First-principles data

Crystal & Space group & Method & Result \\
\hline
monoclinic cobalt pyrophosphate (Co$_2$P$_2$O$_7$) & P2$_1$/c, #14 & r2SCAN+U & average Bader volume of Co 9.8 Å^3; average Bader volume of P 2.6 Å^3; average Bader volume of O 13.4 Å^3 \\
CoMnGaSe4 & P4122 & DFT-r2SCAN & average Bader volume of Co 10.7 Å^3; average Bader volume of Mn 11.6 Å^3; average Bader volume of Ga 15.7 Å^3; average Bader volume of Se 26.5 Å^3 \\
bismuth zinc oxyborate & No. 32 & DFT-r2SCAN & average Bader volume of Bi 18.8 Å^3; average Bader volume of Zn 10.4 Å^3; average Bader volume of B 1.4 Å^3; average Bader volume of O 13.6 Å^3 \\
orthorhombic LiScTeS$_4$ & Imma, #74 & DFT-r2SCAN & average Bader volume of Li 3.9 Å^3; average Bader volume of Sc 10.1 Å^3; average Bader volume of Te 19.4 Å^3; average Bader volume of S 30.9 Å^3 \\
AgTi4(PO4)6 & P-1 & DFT-r2SCAN & average Bader volume of Ag 17.9 Å^3; average Bader volume of Ti 6.8 Å^3; average Bader volume of P 2.8 Å^3; average Bader volume of O 15.5 Å^3 \\
tetragonal MnPd$_{14}$Sb & P4/mmm, #123 & DFT-r2SCAN & average Bader volume of Mn 10.9 Å^3; average Bader volume of Pd 15.4 Å^3; average Bader volume of Sb 16.0 Å^3 \\
ordered ScZr$_{0.5}$Ti$_{0.5}$P$_2$ & P2/m & DFT-r2SCAN & average Bader volume of Sc 10.4 Å^3; average Bader volume of Zr 13.2 Å^3; average Bader volume of Ti 10.2 Å^3; average Bader volume of P 24.6 Å^3 \\
orthorhombic Sr$_2$AuIn$_2$ & Amm2, #38 & DFT-r2SCAN & average Bader volume of Sr 21.0 Å^3; average Bader volume of Au 33.1 Å^3; average Bader volume of In 37.0 Å^3 \\
orthorhombic CrNi$_3$Rh$_4$ & Pmma, #51 & DFT-r2SCAN & average Bader volume of Cr 9.5 Å^3; average Bader volume of Ni 10.6 Å^3; average Bader volume of Rh 14.9 Å^3 \\
monoclinic KNaGe$_2$Cl$_6$ & C2/c, #15 & r2SCAN+rVV10 & average Bader volume of K 20.4 Å^3; average Bader volume of Na 10.0 Å^3; average Bader volume of Ge 23.0 Å^3; average Bader volume of Cl 32.4 Å^3 \\
K3Ca2MoO6 & C2/m & r2SCAN+U & average Bader volume of K 17.9 Å^3; average Bader volume of Ca 11.8 Å^3; average Bader volume of Mo 9.8 Å^3; average Bader volume of O 15.1 Å^3 \\
monoclinic FeIr$_2$ & Cm, #8 & DFT-r2SCAN & average Bader volume of Fe 10.0 Å^3; average Bader volume of Ir 15.5 Å^3 \\
tetragonal MgNiPd$_2$ & P4/mmm, #123 & DFT-r2SCAN & average Bader volume of Mg 5.1 Å^3; average Bader volume of Ni 12.2 Å^3; average Bader volume of Pd 19.4 Å^3 \\
triclinic TiPN$_3$ & P$\bar{1}$, #2 & DFT-r2SCAN & average Bader volume of Ti 7.3 Å^3; average Bader volume of P 3.7 Å^3; average Bader volume of N 12.7 Å^3 \\
Dion–Jacobson layered perovskite RbNaCa2Nb4O13 & - & DFT-r2SCAN & average Bader volume of Rb 28.3 Å^3; average Bader volume of Na 8.9 Å^3; average Bader volume of Ca 12.4 Å^3; average Bader volume of Nb 9.0 Å^3; average Bader volume of O 14.9 Å^3 \\
Mo3As7 & Im-3m & DFT-r2SCAN & average Bader volume of Mo 14.1 Å^3; average Bader volume of As 19.0 Å^3 \\
rhombohedral Ti$_2$MnFe$_3$ & R$\bar{3}$m, #166 & DFT-r2SCAN & average Bader volume of Ti 11.1 Å^3; average Bader volume of Mn 14.3 Å^3; average Bader volume of Fe 14.7 Å^3 \\
rhombohedral Bi$_3$MnSe$_6$ & R3, #146 & r2SCAN+rVV10 & average Bader volume of Bi 24.6 Å^3; average Bader volume of Mn 11.6 Å^3; average Bader volume of Se 32.3 Å^3 \\
orthorhombic LuCoSn & Pnma, #62 & DFT-r2SCAN & average Bader volume of Lu 15.7 Å^3; average Bader volume of Co 17.4 Å^3; average Bader volume of Sn 26.4 Å^3 \\
tetragonal copper bismuth oxide (Bi$_2$CuO$_4$) & P4/ncc, #130 & DFT-r2SCAN & average Bader volume of Bi 21.0 Å^3; average Bader volume of Cu 10.6 Å^3; average Bader volume of O 13.3 Å^3 \\
CuAl2-type Zr$_2$Ni & - & DFT-r2SCAN & average Bader volume of Zr 18.4 Å^3; average Bader volume of Ni 18.2 Å^3 \\
monoclinic BaY$_2$Si$_2$S$_8$ & Cc, #9 & DFT-r2SCAN & average Bader volume of Ba 26.9 Å^3; average Bader volume of Y 15.3 Å^3; average Bader volume of Si 5.4 Å^3; average Bader volume of S 30.3 Å^3 \\
orthorhombic Cs$_2$KTlBi$_2$ & Ibam, #72 & r2SCAN+rVV10 & average Bader volume of Cs 45.6 Å^3; average Bader volume of K 23.4 Å^3; average Bader volume of Tl 31.6 Å^3; average Bader volume of Bi 59.8 Å^3 \\
Rb4CaPu3O8 & R-3m & r2SCAN+U & average Bader volume of Rb 23.9 Å^3; average Bader volume of Ca 12.5 Å^3; average Bader volume of Pu 18.1 Å^3; average Bader volume of O 15.8 Å^3 \\